DFT results

r²SCAN predicts that Dy3TaO7 [C2221, No. 20] (remark: signs depend on the cell's orientation) has a piezoelectric matrix element e14 (stress-charge form) of -0.14 C/m², a piezoelectric matrix element e25 (stress-charge form) of 0.04 C/m² and a piezoelectric matrix element e36 (stress-charge form) of -0.27 C/m². r2SCAN+U gives Na2Mn(CO3)(PO4) [P21/m, No. 11] a shortest C–O bond length of 1.24 Å, a shortest P–O bond length of 1.53 Å, a shortest Mn–O bond length of 1.93 Å and a shortest Na–O bond length of 2.23 Å. HSE06 predicts that GaO [Immm] has a computed band gap E_g of 3.11 eV. DD-RSH-CAM gives Li on In's site in bixbyite In2O3 [Ia-3] (site 24d at 0.28 0 0.25) a (0/2−) defect level above the top of the valence band of 2.57 eV and a (0/2−) defect level below the bottom of the conduction band of 1.13 eV.